crystal & space group & theory & remark & result \\
\hline
rhombohedral CdMn$_2$SnO$_6$ & No. 146 & r²SCAN & - & total spin moment 8.0 μB/formula unit \\
trigonal NaFeF$_4$ (sodium tetrafluoroferrate(III)) & No. 147 & PBE & - & magnetic moment 0.00 μB/formula unit \\
Mg11Ni24VO36 & Cmmm & r2SCAN+U & - & net moment 3.00 μB/formula unit \\
tetragonal ZrO$_2$ (zirconium(IV) oxide) & No. 139 & r²SCAN & - & total magnetic moment per formula unit 0.00 μ_B \\
tetragonal LiSrAlAs2 & I-4m2, #119 & r²SCAN & - & total magnetic moment per formula unit 0.00 μB \\
orthorhombic Lu$_2$InF$_7$ & No. 35 & HSE06 & - & total magnetic moment 0.00 μB per formula unit \\
monoclinic TiTaTe$_4$ & No. 10 & r2SCAN+rVV10 & - & net moment per formula unit 0.00 μB \\
orthorhombic ZnRu$_2$O$_5$ & No. 44 & r²SCAN & - & total spin moment 0.00 μB per formula unit \\
ScNi4Ir & F-43m & r²SCAN & - & total spin moment per formula unit 2.34 μB \\
tetragonal Cr$_3$Mn$_{10}$Si$_5$ & No. 107 & r²SCAN & - & total magnetic moment 3.17 μB per formula unit \\
GaSn6Te8 & R-3 & r2SCAN+rVV10 & - & net moment per formula unit 0.00 μB \\
rock-salt germanium(II) selenide & No. 225 & r²SCAN & - & total magnetic moment per formula unit 0.00 μ_B \\
orthorhombic CrSeI & No. 59 & HSE06 & - & magnetic moment per formula unit 3.0 μB \\
rhombohedral TiCo$_2$Al$_2$ & No. 160 & LDA & - & total spin moment 0.44 μB per formula unit \\
tetragonal Y$_2$Au$_2$In & No. 127 & r²SCAN & - & total magnetic moment 0.00 μB/formula unit \\
LuSF & R-3m & HSE06 & - & M$_{tot}$ 0.00 μB per formula unit \\
orthorhombic PtGe$_4$ & No. 68 & r²SCAN & - & total spin moment per formula unit 0.00 μB \\
orthorhombic Ni$_5$Sn & No. 65 & PBEsol & doubtful & total magnetic moment per formula unit 0.00 μB \\
monoclinic CaRh$_3$As$_2$ & No. 12 & r²SCAN & - & magnetic moment 0.00 μB/formula unit \\
hexagonal ScCrC$_2$ & No. 194 & r2SCAN+rVV10 & - & net magnetic moment 0.00 μB per formula unit \\
tetragonal Ba$_2$CaZrH$_2$O$_4$ & No. 123 & r²SCAN & - & total magnetic moment 0.00 μB/formula unit \\
rhombohedral KLi$_6$SbO$_6$ & No. 166 & PBE & - & total spin moment 0.00 μB/formula unit \\
Rb2ReBr6 & P-3m1 & r2SCAN+rVV10 & - & magnetic moment 0.00 μB/formula unit \\
tetragonal LaMg$_{12}$ & No. 139 & r²SCAN & - & total magnetic moment 0.00 μB/formula unit \\